Simulation summary

rhombohedral tetraaluminium tricarbide in R-3m, (0001) facet
functional: r2SCAN+rVV10
surface ionization potential (IP): 4.16 eV

NaFeP in P4/nmm, external pressure of 4.5 GPa
functional: r²SCAN
mean atomic volume: 14.8 Å³ per atom

Hf2GaAl6 in C2/m
functional: r²SCAN
unscreened intraband plasma energy: 4.63 eV
smallest eigenvalue of the unscreened plasma frequency tensor: 3.49 eV
lowest volume plasmon energy E_p: 16.53 eV
localised surface plasmon Q factor (−ε_1/ε_2) for 633 nm light: 0.00
fraction of incident sunlight absorbed by an opaque specimen: 36 %
visible light transmittance of a 10 nm film: 13 %

Ba3Hf2O7 in I4/mmm, Nb_Hf
functional: r2SCAN with HSE06 band edges
remark: further charges may be stable
zero-phonon transition energy for hole capture by the q = 0 defect: 3.87 eV
lattice relaxation energy for hole capture by the 0 charge state: 0.90 eV
mean phonon energy ħω for hole capture at q = 0: 81 meV
lower bound on the Huang–Rhys factor S for hole capture in charge state 0: 11.1
luminescence peak if a centre of charge 0 captures a hole radiatively: 2.97 eV

Ag2Ga2SSe3 in C2, In substituting for Ga, 1 in 8
functional: HSE
computed largest spacing between adjacent energy levels near the Fermi level: 1.595 eV
computed E_LUMO − E_HOMO: 1.595 eV

C17H16Cl2N2 in P-1
functional: r2SCAN+rVV10
E_hull: 267 meV per atom
cohesive energy (E_coh): 4.91 eV/atom
theoretical density: 1.42 g cm⁻³

U3Fe4Ge4 in Immm
functional: r²SCAN
ω_p: 2.29 eV
r.m.s. Fermi speed: 2.02 ×10⁵ m/s
ρλ: 23.1 ×10⁻¹⁶ Ω m²
minimum plasma frequency: 1.98 eV
largest principal plasma frequency: 2.78 eV
ρ × λ (best axis): 18.3 ×10⁻¹⁶ Ω m²

LaSnF7 in P21/c
functional: HSE
computed direct band gap: 7.83 eV
computed band gap including spin-orbit coupling: 7.83 eV
computed direct gap E_g,dir with spin-orbit coupling included: 7.83 eV

CoGa2Se4 in I-4
functional: r²SCAN
E_hull: 0.0 meV per atom
cohesive energy (E_coh): 3.54 eV/atom
theoretical density: 5.10 g cm⁻³

WMn2AlB4 in Pmmm, at the lattice parameters of CrMn2AlB4
functional: rSCAN
density of states within about 0.2 eV of the Fermi energy: 0.296 states/eV per atom
spin polarisation near the Fermi level: 7.50 %
largest on-site spin moment: 1.605 μB

Ba2FeInO5 in Imma
functional: r2SCAN+U
44 component of the elastic stiffness tensor in Voigt notation: 46.5 GPa
55 component of the elastic stiffness tensor in Voigt notation: 49.3 GPa
66 component of the elastic stiffness tensor in Voigt notation: 50.1 GPa

Hf3TiS4Se4, Nb_Hf (site 2 of 3) in a sheet, on 1 of 9 sublattice sites
functional: N12
remark: doubtful
total spin moment m_s of the cell: 0.499 μB
largest on-site spin moment: 0.157 μB

Ba2Ag8Se7 in Pmn21
functional: r²SCAN
mean Bader charge on silver atoms: 0.28 e
mean Bader charge on barium atoms: 1.46 e
mean Bader charge on selenium atoms: -0.74 e

LaFeSi2 in P21/m
functional: r²SCAN
d ln μ/d ln V of the magnetic moment μ: 2.12
bulk modulus of elasticity: 93.8 GPa

zincblende boron monophosphide, -2.4% isotropic strain within the (111) plane
functional: PBEsol+D3(BJ)
E_strained − E_unstrained: 21.06 meV per atom
average in-plane stress (tensile positive): -12.45 GPa

CoNi4 in R-3m
functional: r²SCAN
shear modulus of elasticity: 106 GPa
modulus of elasticity in tension: 273 GPa

C6H10Cu2N20 in P21/c
functional: r2SCAN+rVV10
n(Cu 3d) per atom summed over filled states: 9.3
centre of gravity of the occupied Cu 3d states with respect to the top of the valence band: -2.53 eV
n(C 2p) per atom summed over filled states: 2.7
centre of gravity of the occupied C 2p states with respect to the top of the valence band: -5.85 eV
n(N 2p) per atom summed over filled states: 3.0
centre of gravity of the occupied N 2p states with respect to the top of the valence band: -5.26 eV

MgZn11Ga in C2/m
functional: r²SCAN
d_NN(Zn–Zn): 2.53 Å
minimum zinc–gallium bond distance d_min: 2.57 Å
minimum magnesium–zinc bond distance d_min: 3.09 Å

Ag2PdSnF8 in P-1
functional: r2SCAN + SOC
remark: The undoped crystal's own electrons and holes change the coefficient by 10 μV/K or more up to 10¹⁸ per cm³ at 900 K, and the second set's often at heavier doping and lower temperature too. Those values hang on the gap, and on giving electrons and holes the same relaxation time. r2SCAN usually makes a gap too narrow. HSE06 gives these bands a gap of 2.94 eV; The holes are so heavy that they may hop rather than move in bands, which the calculation assumes
undoped electrical conductivity over relaxation time along the best-conducting direction at 600 K: 0.00015 ×10¹⁸ per Ω m s
undoped electrical conductivity over relaxation time along the best-conducting direction at 900 K: 0.013 ×10¹⁸ per Ω m s
intrinsic conductivity per relaxation time σ/τ at 600 K along the second most conductive axis: 8.7e-06 ×10¹⁸ per Ω m s
intrinsic conductivity per relaxation time σ/τ at 900 K along the second most conductive axis: 0.00072 ×10¹⁸ per Ω m s
undoped σ/τ along the least conducting axis at 600 K: 8.3e-06 ×10¹⁸ per Ω m s
undoped σ/τ along the least conducting axis at 900 K: 0.00062 ×10¹⁸ per Ω m s

amorphous (TiO2)0.541(ZrO2)0.378(Ta2O5)0.081
functional: r2SCAN+rVV10
remark: a learned potential made the glass
isochoric specific heat capacity from harmonic phonons at 100 K: 0.181 J/g·K
isochoric specific heat capacity from harmonic phonons at 150 K: 0.289 J/g·K
isochoric specific heat capacity from harmonic phonons at 200 K: 0.374 J/g·K
isochoric specific heat capacity from harmonic phonons at 250 K: 0.438 J/g·K
isochoric specific heat capacity from harmonic phonons at room temperature: 0.485 J/g·K
isochoric specific heat capacity from harmonic phonons at 400 K: 0.546 J/g·K

La3Pt8Ga3 in C2/m
functional: r²SCAN
interband contribution to ε_2 at 3 eV: 15
interband contribution to ε_2 at 5 eV: 7.2

V3Si2O8 in Pc
functional: r2SCAN+U
mean atomic volume: 10.1 Å³ per atom

MoIr3 on Si(110)
functional: r2SCAN with HSE06 band edges
remark: this method failed its lab check
n-type SBH: 0.55 eV
p-type SBH: 0.57 eV

BiSn4Te5 in I4/m
functional: r2SCAN+rVV10
mean Bader charge on bismuth atoms: 0.54 e
mean Bader charge on tin atoms: 0.66 e
mean Bader charge on tellurium atoms: -0.63 e

ordered Sc0.5In0.5N in P2/m
functional: r²SCAN
ΔH_f: -0.99 eV/atom

Fr2TlScF6 in Fm-3m
functional: r²SCAN
incompressibility: 38 GPa

Rb2BaOsO4 in I-4
functional: r²SCAN
unsigned on-site spin magnetic moment (Os, w/ SOC): 0.76 μB
total spin magnetic moment with spin-orbit coupling: 1.91 μB per formula unit

K3Ta3Si2O13 in P-62m
functional: r²SCAN
shear modulus of elasticity: 81.9 GPa
modulus of elasticity in tension: 199 GPa
lateral contraction ratio ν: 0.22
theoretical density: 5.50 g cm⁻³
bulk modulus of elasticity: 115 GPa
Ranganathan–Ostoja-Starzewski anisotropy index: 0.38

RhS4 in P21/c
functional: r2SCAN+rVV10
11 component of the elastic stiffness tensor in Voigt notation: 41.6 GPa
12 component of the elastic stiffness tensor in Voigt notation: 19.0 GPa
13 component of the elastic stiffness tensor in Voigt notation: 12.5 GPa
22 component of the elastic stiffness tensor in Voigt notation: 114 GPa
23 component of the elastic stiffness tensor in Voigt notation: 29.3 GPa
33 component of the elastic stiffness tensor in Voigt notation: 127 GPa

ZrIr2 on top of Si(100)
functional: r²SCAN
interface energy E_int: -0.06 J/m2

InScSe2 in C2/m
functional: PET-MAD-S 1.6 (machine-learned potential)
Debye temperature Θ_D from the average sound velocity: 226.1 K

Bi3(TeO6)(BO3) in P63, Sn_Bi, growth conditions most conducive to defect formation
functional: r2SCAN with HSE06 band edges
formation energy with the Fermi level at midgap: 1.55 eV